Simulation summary

## Ru/ZnO(0001) interface
r2SCAN with HSE06 band edges results
remark: this method failed its lab check
electron barrier: 0.73 eV
hole barrier: 1.77 eV
measured: Ru on ZnO: Schottky barrier for electrons 0.92 eV ((0001) face, organic clean, air exposed; ideality factor 1.0, I-V)